Computed values

[DFT (r2SCAN)] AgP2HS6 (C2/c): formation energy = -0.17 eV/atom
[hybrid DFT (HSE06)] Ca4HgSn2 (R-3m) (remark: doubtful: it includes the strain energy of another functional's geometry): formation energy = -0.68 eV/atom
[DFT (r2SCAN)] SrMn2Ge (Pmmn): formation energy = -0.09 eV/atom
[vdW-DF-cx] Zr2SSeTe2 (P3m1) (remark: doubtful: it includes the strain energy of another functional's geometry): formation energy = -1.20 eV/atom
[DFT (r2SCAN)] Sr4GeBi (C2/c): formation energy = -0.73 eV/atom
[r2SCANh] Na2ZnSn2S6 (Fdd2): formation energy = -0.87 eV/atom
[r2SCAN+rVV10] ZnTe (R-3): formation energy = -0.25 eV/atom [expt.: ZnTe (zincblende (B3), F-43m): formation enthalpy -120 kJ/mol (298 K)]
[DFT (r2SCAN)] ordered Ba0.5Ca0.5 (P4/nmm): formation energy = 0.02 eV/atom
[DFT (r2SCAN)] Ni5Cu2Be5Zn2 (Pmm2): formation energy = -0.34 eV/atom
[DFT (r2SCAN)] Ti6N5 (C2/m): formation energy = -1.86 eV/atom
[DFT (r2SCAN)] K2RhO3 (P63/mcm): formation energy = -1.29 eV/atom
[DFT (PBEsol)] In2Al3As3Sb2 (Imm2): formation energy = -0.21 eV/atom